Simulation summary

## GaP, biaxially strained by +1.6% in the (001) plane, cell otherwise fixed
GFN1-xTB (tight binding) results
total energy per atom referenced to zero strain: 5.372 meV atom⁻¹
mean in-plane stress σ_∥ (positive = tensile): 2.301 GPa

## AlB2N2P (P3m1, trigonal), -1.5% equibiaxial strain in (0001)
DFT-PBEsol results
total energy per atom referenced to zero strain: 6.129 meV atom⁻¹
mean in-plane stress σ_∥ (positive = tensile): -6.712 GPa

## Cu2Ni3Co2 (Cm, monoclinic), -1.6% [001] uniaxial strain
EAM (force field) results
total energy per atom referenced to zero strain: 1.203 meV atom⁻¹
uniaxial stress (+ tensile, − compressive): -2.117 GPa

## rhombohedral AlF3, -3% equibiaxial strain in (0001)
BLYP results
total energy per atom referenced to zero strain: 4.227 meV atom⁻¹
mean in-plane stress σ_∥ (positive = tensile): -1.821 GPa

## D022 Al3Ti, -1% [110] uniaxial strain
MACE-MPA-0 (machine-learned potential) results
total energy per atom referenced to zero strain: 1.443 meV atom⁻¹
uniaxial stress (+ tensile, − compressive): -3.015 GPa

## purple plague (Al2Au), -0.8% equibiaxial strain in (110)
PET-OMat-S (machine-learned potential) results
total energy per atom referenced to zero strain: 0.417 meV atom⁻¹
mean in-plane stress σ_∥ (positive = tensile): -0.495 GPa

## ordered Si0.125Ge0.875 (P-43m, cubic), biaxially strained by +2% in the (110) plane, cell otherwise fixed
DFT-PBEsol results
total energy per atom referenced to zero strain: 9.419 meV atom⁻¹
mean in-plane stress σ_∥ (positive = tensile): 3.160 GPa

## NbTi2Ge6 (C222, orthorhombic), -1% equibiaxial strain in (010)
PET-OMat-S (machine-learned potential) results
total energy per atom referenced to zero strain: 3.125 meV atom⁻¹
mean in-plane stress σ_∥ (positive = tensile): -3.072 GPa